We ran r2SCAN on NbMn4Ru (F-43m, no. 216) and found that its average Bader volume of Nb is 14.2 Å3, its average Bader volume of Mn is 11.9 Å3 and its average Bader volume of Ru is 18.3 Å3. We ran r2SCAN on CaRhPtSi2 (I-4m2) and found that its real dielectric function ε_1(633 nm) is -5.7 and its imaginary dielectric function ε_2(633 nm) is 15. We ran r2SCAN on BaPd5Sb4 (I-4) and found that its cell volume per atom is 24.1 Å³/atom. We ran r²SCAN+rVV10 on amorphous 75HfO2-13SiO2-12GeO2 (mol%) (remark: a learned potential made the glass) and found that its high-frequency dielectric constant is 3.87 and its ε_s is 14.3. When Ba2Pt5Si (I4mm) is calculated with r2SCAN, the DOS at E_F with SOC is 0.35 per eV per atom. We ran r2SCAN on Au12Zn3Al (P4/mmm, no. 123) and found that its intraband plasma frequency is 7.47 eV, its RMS Fermi velocity is 10.6 ×10⁵ m/s, its ρ_0 × λ is 9.66 ×10⁻¹⁶ Ω m², its minimum unscreened plasma frequency is 7.14 eV, its largest principal plasma frequency is 7.62 eV and its ρλ product along the best axis is 9.28 ×10⁻¹⁶ Ω m². We ran r2SCAN on LiDyW2O8 (P2/c, no. 13) and found that its frequency of the strongest Raman-active phonon is 921 1/cm, its area fraction of the most intense Raman line in per cent is 30, its scattering efficiency of the strongest Raman-active phonon is 390 ×10⁻⁹ per cm per sr, its Raman efficiency (total) is 1300 ×10⁻⁹ per cm per sr and its orientationally averaged clamped-ion permittivity is 4.06. When TaNb3Co2Si4 (C2, no. 5) is calculated with PBEsol (remark: doubtful: it relaxed to a cell whose proportions differ from the given one's by over 8%), the bulk modulus B_0 is 226 GPa. When Ga4NPAs2 (P-4m2, no. 115) is calculated with BEEF-vdW, the single-crystal elastic constant C44 is 57.44 GPa, the ν_VRH is 0.240, the empirical-model Hv is 7.121 GPa, the longitudinal acoustic velocity (polycrystalline average) is 5.277 km/s, the transverse sound velocity v_t of the polycrystalline aggregate is 3.087 km/s and the Θ_D (elastic) is 376.3 K. When conduction-band electrons in C20H12FeN8Pt (P-1, no. 2) is calculated with HSE06+SOC (remark: The electrons are so heavy that they may hop rather than move in bands, which the calculation assumes), the thermoelectric power (TEP) at 300 K with doping of 1e+18 per cubic centimetre is -736 uV/K, the thermoelectric power (TEP) at 300 K with doping of 1e+19 per cubic centimetre is -537 uV/K, the thermoelectric power (TEP) at 300 K with doping of 1e+20 per cubic centimetre is -338 uV/K and the thermoelectric power (TEP) at 300 K with doping of 1e+21 per cubic centimetre is -125 uV/K. We ran r2SCAN on Y6Ge2AsS3 (C2/m, no. 12) and found that its Y-4d N(E_F) per eV per Y atom is 0.26, its Ge-4s N(E_F) per eV per Ge atom is 0.001, its Ge-4p N(E_F) per eV per Ge atom is 0.11, its As-4s N(E_F) per eV per As atom is 0.001, its As-4p N(E_F) per eV per As atom is 0.053 and its S-3p N(E_F) per eV per S atom is 0.038. When Sr2PtPd3 (R-3m, no. 166) (+1.6% biaxial strain parallel to (10-10), zero out-of-plane strain) is calculated with PET-MAD-S 1.6 (machine-learned potential), the lowest zone-centre optic mode frequency (negative when imaginary) is 78.25 1/cm. We ran HSE06 on HgCd2Te2Se (Cmc2_1, no. 36) and found that its computed band-gap energy is 1.01 eV. We ran HSE06 on CoNb2O6 (Pbcn, no. 60) (remark: of the electrons alone, at long wavelengths) and found that its index of refraction is 2.21 and its refractive index anisotropy (Δn) is 0.117. When CuCrVS4 (Imma, no. 74) is calculated with r2SCAN, the cell volume per atom is 17.1 Å³/atom. When the (010) BaCaPb surface (Pnma, no. 62) is calculated with r²SCAN+rVV10, the E_vac − E_VBM (semilocal DFT) is 3.29 eV and the surface electron affinity at the semilocal level is 2.81 eV. When ZrSeS (P3m1) is calculated with r²SCAN+rVV10, the shear modulus G is 24 GPa and the Young's modulus E is 60 GPa. When ZnBeTe2 (I-42d, no. 122) (calculated at 300 K) is calculated with r²SCAN+rVV10, the lattice contribution to the thermal conductivity parallel to a is 17 W m⁻¹ K⁻¹, the κ_L along b is 17 W m⁻¹ K⁻¹ and the κ_L along c is 16 W m⁻¹ K⁻¹. When HfTiN2 (R-3m, no. 166) is calculated with r²SCAN, from the Fermi surface, the mean intraband plasma frequency is 6.98 eV. We ran r2SCAN on BaMgNiGa2 (P4/mmm, no. 123) and found that its average Bader volume of Ba is 28.2 Å3, its average Bader volume of Mg is 9.7 Å3, its average Bader volume of Ni is 23.4 Å3 and its average Bader volume of Ga is 24.1 Å3. We ran r2SCAN on Ta2MnFe3 (R-3m, no. 166) and found that its principal EFG component V_zz at the Ta site is -0.93 ×10²¹ V/m², its electric field gradient asymmetry η at the tantalum nucleus is 0.00, its Ta quadrupolar coupling constant C_Q (absolute value) is 71.4 MHz, its highest zero-field quadrupole resonance frequency of the Ta nuclei is 15.3 MHz, its principal EFG component V_zz at the Mn site is -3.71 ×10²¹ V/m² and its electric field gradient asymmetry η at the manganese nucleus is 0.00. We ran r2SCAN on Ta5VC6 (C2/m, no. 12) and found that its DOS at E_F is 0.30 per eV per atom. When NaBC6H3F5 (P2_1, no. 4) is calculated with r²SCAN+rVV10, the mean on-site interatomic force constant (IFC) for Na is 43 N/m, the mean on-site interatomic force constant (IFC) for B is 502 N/m, the mean on-site interatomic force constant (IFC) for C is 766 N/m, the mean on-site interatomic force constant (IFC) for H is 142 N/m and the mean on-site interatomic force constant (IFC) for F is 262 N/m. We ran r²SCAN+rVV10 on Na4AlNH4 (Cmc2_1, no. 36) and found that its computed band-gap energy is 2.16 eV.